- AuYS2 (R-3m, rhombohedral): r2SCAN cell length a 4.097 Å, lattice constant c 22.03 Å, mass per unit volume 5.445 g/cm^3, average nearest-neighbor distance 2.398 Å
- KRbAuBr3Cl (Pm): SevenNet-l3i5 (machine-learned potential) lowest zone-center optical phonon frequency (negative if imaginary) 33.40 cm-1
- CaRuO5 (P21/c): r2SCAN (remark: the magnetic order is undecided) largest atom-resolved magnetic moment 0.71 Bohr magnetons, saturation magnetic polarisation Js 0.12 T, energy by which FM order is favored over the best competing order 1 meV per magnetic atom
- cubic scandium oxide (Ia-3, cubic), substitutional magnesium on the scandium site neighboring a scandium vacancy: PBE0 binding energy of the complex ((Mg_{Sc}–V_{Sc})′ from Mg_{Sc}′ + V_{Sc}^×, > 0 is attractive) 0.32 eV
- thorium silicate (I41/a, tetragonal), gap: HSE06, wavelength: 589, thickness: 500: r2SCAN with independent particles and HSE06's gap, at long wavelengths index of refraction n(λ → ∞) at the independent-particle level 1.88, Δn(ω→0) in the IPA 0.016 [experiment: ThSiO4 (thorite, I41/amd): refractive index = 1.8 (at 589 nm, anisotropic crystal)]
- Zr6PbCd (P4/mmm, tetragonal), 1/1 SL: MS1 average DOS within approximately ±0.4 eV of the Fermi level 0.956 states/eV per atom
- Ir3MnY2Si4 (P-4m2, tetragonal): r2SCAN+SOC μ_orb of Y (spins ∥ a) 0.000 Bohr magnetons, μ_orb of Mn (spins ∥ a) 0.054 Bohr magnetons, m_orb(Y) for M ∥ b 0.005 Bohr magnetons, m_orb(Mn) for M ∥ b 0.061 Bohr magnetons
- TiPH (P-6m2, hexagonal): r2SCAN number of 3d electrons per titanium atom in filled states 3.0, Ti 3d-band center vs. EF (occupied states) -3.01 eV, number of 3p electrons per phosphorus atom in filled states 3.7, P 3p-band center vs. EF (occupied states) -3.28 eV, number of 1s electrons per hydrogen atom in filled states 1.1, H 1s-band center vs. EF (occupied states) -5.62 eV
- PdCd3Ca3O8 (R-3m, rhombohedral): r2SCAN convex hull distance ΔE_hull 0.0 meV per atom, E_coh per atom 4.36 eV atom⁻¹, mass per unit volume 5.60 g/cm^3
- La4GeBi2 (I-42d, tetragonal): r2SCAN+rVV10 logarithmic volume derivative of the magnetic moment 3.39, hydrostatic bulk modulus 50.0 GPa
- V2PaTl3Te6 (C2/m, monoclinic): r2SCAN+rVV10 hole eff. mass (b direction) 2.4 m0, hole effective mass at 6° from [101] 2.6 m0, hole effective mass at 16° from [10−1] 3.3 m0
- CuAuSrSi2 (I-4m2, tetragonal), ε_[001] = -0.8%, uniaxial: optB88-vdW theoretical energy band gap 0.00 eV
- VTi8B18 (P6/mmm, hexagonal), oxygen in an interstitial position: PBEsol interstitial oxygen binding energy -2.28 eV, relaxation volume Ω_rel of an interstitial oxygen atom 10.6 Å3, O-induced change in net cell magnetic moment (one atom added) 0.00 Bohr magnetons
- AuScLu2O6 (P-1, triclinic): HSE06+BSE (remark: doubtful) exciton binding energy (lowest direct state) 1.401 eV
- ordered Hg0.25Cd0.75Te (I-42m, tetragonal), electron carriers: HSE06+SOC largest ratio of power factor to scattering time at room temperature 1.0 ×10¹⁰ W/(m K² s), largest ratio of power factor to scattering time at 600 K 2.9 ×10¹⁰ W/(m K² s), largest ratio of power factor to scattering time at 900 K 5.2 ×10¹⁰ W/(m K² s)
- copper zinc silicon sulfide (Pc, monoclinic), antisite silicon on the zinc sublattice, at the chemical potential limit most favorable to the defect: r2SCAN with HSE06 band edges (remark: further charges may be stable) defect formation energy of the -4 charge state for EF at the valence band edge 13.23 eV
- ordered AlSb0.25As0.75 (P-43m, cubic): r2SCAN+rVV10 magnetization M 0.00 Bohr magnetons per atom
- In13.9Sn12Ga11.7O62.4 glass: r2SCAN with HSE06's shift (remark: a learned potential made the glass) n(633 nm) 2.043
- Al4GaBa2Si3 (P-4m2, tetragonal): r2SCAN number of 3p electrons per aluminum atom in filled states 2.1, Al 3p-band center vs. EF (occupied states) -4.32 eV, number of 3p electrons per silicon atom in filled states 3.2, Si 3p-band center vs. EF (occupied states) -3.52 eV
- EuNd2S4 (I-42d, tetragonal): HSE06 (remark: 4f levels left out) theoretical energy band gap 1.59 eV
- Zr5ScN6 (C2/m, monoclinic): r2SCAN (remark: metallic, and in good metals electrons carry most of the heat) electronic thermal conductivity from the Wiedemann–Franz law at room temperature 40 W/m-K, bulk-to-shear modulus ratio 1.57, longitudinal wave velocity 8.34 km s⁻¹, transverse sound velocity 4.89 km s⁻¹, average sound velocity 5.43 km s⁻¹, T_Debye 707 K, κL,min 1.9 W/m-K
- Fe2F5 (P-1, triclinic): r2SCAN+U G 25 GPa, E 64 GPa
- ordered Sb2Se0.75S2.25 (P-1, triclinic): HSE06 hole Fermi surface complexity factor (HSE06) 2.5, HSE06 hole effective mass along the lightest direction 0.71 m0, largest principal hole effective mass (HSE06) 2.73 m0, minimum vertical separation between the two highest valence bands near the VBM (HSE06) 0.03 eV, assured hole Fermi surface complexity factor (HSE06) 2.1, assured hole density-of-states effective mass (HSE06) 1.59 m0
- PuFrF6 (R-3, rhombohedral): r2SCAN+U size of the spin moment per plutonium atom with spin-orbit interaction included 2.52 Bohr magnetons, net spin magnetisation including spin-orbit coupling 2.85 μB per formula unit
- Zn16MgY2 (R3m, rhombohedral): r2SCAN magnesium electric field gradient (Vzz) -0.57 ×10²¹ V/m², EFG asymmetry parameter η at the Mg site 0.00, absolute value of the nuclear quadrupole coupling constant of magnesium 2.73 MHz, highest Mg NQR frequency 0.819 MHz
- Ho(C2O4)F·4H2O (C2/c, monoclinic): r2SCAN+rVV10 hole effective mass at 11° from the c axis 5.9 m0, valence-band hole effective mass at an angle of 11° to the reciprocal axis a* 24 m0
- PuY2Na3S6 (C2/m, monoclinic): r2SCAN m(Pu) 4.72 Bohr magnetons
- HfAg2Rb2S4 (C222, orthorhombic): rMS-RPBEl CBM effective mass 0.40 m0
- VPuF6 (C2/m, monoclinic): r2SCAN+U average volume per atom 17.7 Å³ per atom
- VMoB2 (Amm2): r2SCAN formation energy from the elements -0.74 eV atom⁻¹
- MnSr2O3 (C2/m, monoclinic): r2SCAN average volume per atom 14.7 Å³ per atom
- calcium cyanamide (R-3m, rhombohedral), nitrogen self-interstitial: DD-RSH-CAM (2-/3-) thermodynamic transition level above the valence band edge 5.21 eV, (2-/3-) thermodynamic transition level below the conduction band edge 1.04 eV